{"compound": "cubic TiFe7", "space_group": "Im-3m", "system": "(110)-oriented surface", "method": "r²SCAN", "surface energy σ [J m-2]": 2.4}
{"compound": "orthorhombic GdCo2Ni2B", "space_group": "Cmm2", "system": "(111)-oriented surface", "method": "r²SCAN", "surface energy σ [J m-2]": 2.0}
{"compound": "hexagonal RaAg", "space_group": "P6_3/mmc", "system": "(0001)-oriented surface", "method": "r²SCAN+rVV10", "surface energy σ [J m-2]": 0.3}
{"compound": "Cu2CdGeSSe3", "space_group": "Cm", "system": "(010) surface, 16.0 Å film", "method": "HSE", "surface energy σ [J m-2]": 0.5}
{"compound": "BaCr2(P2O7)2", "space_group": "P-1", "system": "(01-1) surface, ending in O (out of CrO) over Cr (out of CrO) and O", "method": "r²SCAN+U", "surface energy σ [J m-2]": 0.9}
{"compound": "monoclinic La2AlSi", "space_group": "P2_1/m", "system": "(110)-oriented surface, 10.0 Å film", "method": "HSE", "remark": "doubtful: it includes the strain energy of another functional's geometry", "surface energy σ [J m-2]": 1.1}
{"compound": "cubic TaTc24Ge4", "space_group": "I-43m", "system": "(110)-oriented surface", "method": "r²SCAN", "surface energy σ [J m-2]": 2.5}
{"compound": "tetragonal CePd2Al2", "space_group": "P4/nmm", "system": "(111)-oriented surface", "method": "r²SCAN", "surface energy σ [J m-2]": 1.4}
{"compound": "NbCr2GaC2", "space_group": "P63/mmc", "system": "(0001) surface", "method": "r²SCAN", "surface energy σ [J m-2]": 1.9}
{"compound": "trigonal KNaMoO4", "space_group": "P3m1", "system": "(10-11)-oriented surface", "method": "r²SCAN", "remark": "perhaps lowered by a distortion", "surface energy σ [J m-2]": 0.3}
{"compound": "Ta5N6", "space_group": "P63/mcm", "system": "(11-22) surface", "method": "r²SCAN", "surface energy σ [J m-2]": 2.2}
{"compound": "hexagonal Zr3NiRuRhIn3", "space_group": "P-6", "system": "(10-11)-oriented surface, no spin", "method": "r²SCAN", "surface energy σ [J m-2]": 1.6}
{"compound": "rhombohedral Sc2SiSe", "space_group": "R-3m", "system": "(11-20)-oriented surface, 3.8 Å film", "method": "LDA", "remark": "doubtful: it includes the strain energy of another functional's geometry", "surface energy σ [J m-2]": 1.3}
{"compound": "orthorhombic Pd2B", "space_group": "Pnnm", "system": "(010)-oriented surface, 10.2 Å film", "method": "r²SCAN", "surface energy σ [J m-2]": 1.7}
{"compound": "orthorhombic V5AlC2", "space_group": "Immm", "system": "(012)-oriented surface", "method": "r²SCAN", "surface energy σ [J m-2]": 2.7}
{"compound": "tetragonal AgCu2AsTe4", "space_group": "I-4", "system": "(112)-oriented surface", "method": "r²SCAN+rVV10", "surface energy σ [J m-2]": 0.4}